Q: What does r²SCAN+rVV10 give for Ga3Mo4Se10S (P321)?
A: The volume of the unit cell is 804.6 Å³, the number of formula units Z is 2 and the volume per atom is 22.35 Å³.